Calculated properties

Calculations on chalcopyrite CuGaSe2 in I-42d with revPBE yield a conventional cell volume (16 atoms) of 372.2 Å³.
With GGA-PBE, we obtain for Ag1 Cu2 Ni1 in I4/mmm a conventional cell volume of 104.9 Å³ and a number of formula units Z of 2.
With SevenNet-l3i5 (machine-learned potential), we obtain for Al1 Ga1 In2 N4 in R3m a conventional cell volume (hexagonal axes) of 326.1 Å³, a number of formula units Z of 3 and a volume per atom of 13.59 Å³.
With r²SCAN, we obtain for Cd3 S4 Zn1 in P4̄3m a conventional cell volume of 189.8 Å³, a number of atoms in the cell of 8 and a volume per atom of 23.73 Å³.
Calculations on Si2N2O in Cmc21 with MACE-MPA-0 (machine-learned potential) yield a conventional cell volume (20 atoms) of 243.9 Å³.
Calculations on Pd2 Pt1 Zr1 in P4/mmm with LDA yield a conventional cell volume of 61.48 Å³, a number of atoms in the cell of 4 and a volume per atom of 15.37 Å³.
Calculations on Mo1 O8 Sr1 Tl2 W1 in R3m with PET-OMAD-S (machine-learned potential) yield a conventional cell volume (hexagonal axes) of 671.6 Å³ and a number of formula units Z of 3.
Calculations on Ga6P5As in P31m with GGA-PBEsol yield a conventional cell volume of 245.8 Å³ and a number of atoms in the cell of 12.
With r²SCAN, we obtain for Mo1 O6 W1 in P4mm a conventional cell volume of 112.2 Å³ and a number of formula units Z of 1.
With r²SCAN, we obtain for IrRh5Co8 in C2 (remark: doubtful) a conventional cell volume of 348.5 Å³ and a number of formula units Z of 2.
Calculations on In2 N7 Sc5 in R3̄m with PET-OMat-S (machine-learned potential) yield a conventional cell volume (hexagonal axes, Z = 3) of 501.8 Å³.
With PET-OMAD-S+D3(BJ) (machine-learned potential), we obtain for As1 Cd2 P1 Se6 in R3 a conventional cell volume (hexagonal axes, 30 atoms) of 687.2 Å³.
Calculations on Bi12NiIn3O28 in P1 with r²SCAN yield a conventional cell volume of 635.4 Å³, a number of formula units Z of 1 and a volume per atom of 14.44 Å³.
With r²SCAN, we obtain for Ca2 In1 La1 S4 in Cmmm a conventional cell volume of 418.1 Å³, a number of formula units Z of 2 and a volume per atom of 26.13 Å³.
Calculations on HfTiSnS6 in Cm with HSE06+D3 yield a conventional cell volume (18 atoms) of 396.8 Å³.
Calculations on Al1 O6 Sc3 in R3̄ with AM05 yield a conventional cell volume (hexagonal axes) of 658.2 Å³ and a number of atoms in the cell of 60.
Calculations on Cr3 O13 P3 Sr1 in P2₁/m with r2SCAN+U yield a conventional cell volume (Z = 2) of 479.2 Å³.
With r2SCAN+D4, we obtain for Cl1 S1 Ti1 in Pmmn a conventional cell volume (6 atoms) of 121.0 Å³.
With r²SCAN, we obtain for As1 Mg2 Sb1 Sr1 in P3m1 a conventional cell volume of 138.4 Å³, a number of formula units Z of 1 and a volume per atom of 27.68 Å³.
Calculations on La24 O48 Sc1 Ti7 in Cm with HSE06 yield a conventional cell volume (Z = 2) of 2568 Å³.
Calculations on Be1 Cd1 Te2 in Cc with r2SCAN+rVV10 yield a conventional cell volume (48 atoms) of 1332 Å³.
Calculations on Ga1 Hg1 Sb1 Te1 in Pmn2₁ with HSE06 yield a conventional cell volume (Z = 2) of 254.8 Å³.
With r²SCAN, we obtain for Bi1 Na1 O6 Sc2 in R3 a conventional cell volume (hexagonal axes, 30 atoms) of 382.0 Å³.
Calculations on Hf1 S8 Sn2 Zr1 in Pm with PBE+D3(BJ) yield a conventional cell volume of 268.1 Å³ and a number of formula units Z of 1.
With HSE06+D3, we obtain for fluorite CaF₂ a conventional cell volume of 159.0 Å³, a number of atoms in the cell of 12 and a volume per atom of 13.25 Å³.
Calculations on Np3 Tl1 in Pm3̄m with r²SCAN yield a conventional cell volume of 106.9 Å³ and a number of atoms in the cell of 4.
Calculations on GeSSe in Cmmm with SevenNet-l3i5+D3(BJ) (machine-learned potential) (remark: doubtful: it relaxed to a cell whose proportions differ from the given one's by over 8%) yield a conventional cell volume (12 atoms) of 304.0 Å³.
Calculations on Ge1 Se1 Te1 in C2/m with r2SCAN+rVV10 yield a conventional cell volume of 310.2 Å³ and a number of atoms in the cell of 12.
Calculations on Cr3Ti2WO16 in P-1 with r2SCAN+rVV10 yield a conventional cell volume (44 atoms) of 564.5 Å³.
With PET-OMat-S (machine-learned potential), we obtain for Ga2 P1 Ti6 in P6̄2m a conventional cell volume (Z = 1) of 144.6 Å³.
Calculations on Ca1 O6 Sr1 Zr2 in Fm3̄m with rigid-ion Morse (force field) yield a conventional cell volume of 568.4 Å³ and a number of atoms in the cell of 40.
With GGA-PBE, we obtain for CuScO2 in P4/mmm a conventional cell volume (4 atoms) of 42.94 Å³.